First-principles data

Nb2AgAuIn2 (space group Amm2) / HSE06 hybrid DFT / unit-cell volume: 225.1 Å³ / number of formula units Z: 2
Au3SiY2 (space group #25) / PET-OMat-S (machine-learned potential) / volume of the conventional unit cell (6 atoms): 126.2 Å³
NbVC2 (space group P-6m2) / PET-OMat-S (machine-learned potential) / unit cell volume: 48.69 Å³ / number of formula units Z: 1
CoPTi2 (space group #38) / vdW-DF-cx / volume of the conventional unit cell (Z = 2): 107.9 Å³
Cu2TaZn3 (space group #123) / r2SCAN meta-GGA / unit-cell volume: 81.14 Å³ / number of formula units Z: 1 / volume per atom: 13.52 Å³
Ba6Rh2PtAg (space group R3) / r2SCAN meta-GGA / cell volume V (hexagonal axes): 1176 Å³ / number of atoms in the cell: 30
ZrPdAuAl (space group Imm2) / HSE03 / cell volume V: 138.4 Å³ / number of formula units Z: 2
Hf3O8Zr (space group #121) / PET-OMAD-S (machine-learned potential) / unit cell volume: 262.1 Å³ / number of formula units Z: 2